{"formula": "Rb2PdF2Br2", "sg": "Pmm2", "xc": "DFT-PBEsol", "volume of the conventional unit cell (Z = 1) [Å³]": 189.5, "volume per atom [Å³]": 27.08}
{"formula": "SrS3", "sg": "Aea2", "xc": "DFT-r2SCAN", "unit cell volume [Å³]": 402.8, "number of formula units Z": 4}
{"formula": "Nb2S5", "sg": "I4/mmm", "xc": "DFT-PBE", "unit-cell volume [Å³]": 483.7, "number of formula units Z": 2}
{"formula": "Zr3Be4", "sg": "Immm", "xc": "DFT-r2SCAN", "conventional cell volume [Å³]": 211.8, "number of atoms in the cell": 14}
{"formula": "TiVW", "sg": "P-1", "xc": "DFT-r2SCAN", "volume of the conventional unit cell (6 atoms) [Å³]": 91.98}
{"formula": "Sc6BC", "sg": "P2/m", "xc": "DFT-PBEsol", "conventional cell volume [Å³]": 158.3, "number of formula units Z": 1}
{"formula": "CsH", "sg": "R3m", "xc": "BLYP", "cell volume V (hexagonal axes, Z = 6) [Å³]": 427.0}
{"formula": "In2B2As3Sb", "sg": "Cm", "xc": "DFT-r2SCAN", "volume of the conventional unit cell [Å³]": 342.9, "number of formula units Z": 2}